First-principles data

compound & method & refractive index n along [100] at λ = 589 nm & refractive index along the b axis at 589 nm & refractive index n$_{c}$ at 589 nm \\
\hline
KTP-type KCr(PO$_{4}$)F & r2SCAN+U shifted to the HSE06 gap & 1.66 & 1.66 & 1.67 \\